DFT results

Calculations on cadmium iodide (space group R3̄m) with HSE06 yield a computed Eg (monolayer) of 3.45 eV.

With HSE06, we obtain for AuScTe2 (space group P21/c) a computed Eg (monolayer) of 1.35 eV.

Calculations on Cs2 Ga1 Li1 P2 (space group Ibam) with HSE06 (remark: The free layer's ionisation energy lies outside the usual range, so it may be wrong) yield a computed Eg (monolayer) of 0.61 eV.

Calculations on Br2 Na2 O1 Tl2 (space group I4/mmm) with HSE06 yield a computed Eg (monolayer) of 3.38 eV.

With HSE06, we obtain for NiO2 (space group P-3m1) a computed Eg (monolayer) of 3.24 eV.

Calculations on cobalt chloride (space group R3̄m) with r²SCAN+U+rVV10 yield a computed Eg (monolayer) of 3.16 eV and a computed single-layer minimum direct Eg (same spin channel) of 3.52 eV.

Calculations on Br4 Co1 Mn1 (space group C2/m) with HSE06 yield a computed Eg (monolayer) of 3.20 eV.

Calculations on C1 Ca1 Mn1 (space group P4/nmm) with r²SCAN+rVV10 yield a computed Eg (monolayer) of 0.00 eV.